According to DFT (PBEsol), a neutral Zr-on-Al antisite (ZrAl) in Zr6RhAl2 (P-62m) (27-atom cell, from the pure elements) has a formation enthalpy of 1.29 eV.